- Ru2CrGe in Fm-3m: DFT (PBEsol) cell volume 208.8 Å³, number of atoms in the cell 16
- Na₂AlScTe₄ in No. 10: DFT (r2SCAN) cell volume (Z = 1) 225.4 Å³